DFT results

r2SCAN run on KRbSe [F-43m] finished: cell volume (Z = 4) = 489.8 Å³
PBEsol run on alpha-Fe finished: cell volume (2 atoms) = 21.61 Å³
r2SCAN run on CuSnNb3S6 [P63] finished: cell volume (Z = 2) = 431.2 Å³
r2SCAN+D3(BJ)-ATM run on YLuInSc3Pd6 [Imm2] finished: cell volume = 444.0 Å³, number of formula units Z = 2
r2SCAN-L run on Pt2Al3 [P-3m1] finished: cell volume (5 atoms) = 80.23 Å³
PBEsol run on Al2B3N4Sb [Imm2] finished: cell volume (Z = 2) = 210.2 Å³
WC run on Sc2CuSi2 [P4/mbm] finished: cell volume = 162.4 Å³, number of atoms in the cell = 10
PBE run on CdHgSTe [P3m1] finished: cell volume = 126.3 Å³, number of formula units Z = 1
optB86b-vdW run on SnO2 [Fddd] finished: cell volume (Z = 16) = 1102 Å³, volume per atom = 22.96 Å³
SCAN run on rocksalt PbSe finished: cell volume = 233.2 Å³, number of atoms in the cell = 8
PBE+U run on Gd3NCl6 [P-1] finished: cell volume = 504.4 Å³, number of atoms in the cell = 20, volume per atom = 25.22 Å³
r2SCAN run on Ni2PdSe2 [I4/mmm] finished: cell volume = 626.0 Å³, number of formula units Z = 8
HSE06 run on Au10ZnAg [C2/m] finished: cell volume (Z = 2) = 415.6 Å³
r2SCAN+SOC run on Ba2HfTiRh2P4 [C222] finished: cell volume = 429.5 Å³, number of atoms in the cell = 20
PBEsol run on TlSbGe2N4 [I-4] finished: cell volume = 232.5 Å³, number of atoms in the cell = 16
rVV10 run on RePt3S8 [C2/m] finished: cell volume = 461.5 Å³, number of atoms in the cell = 24, volume per atom = 19.23 Å³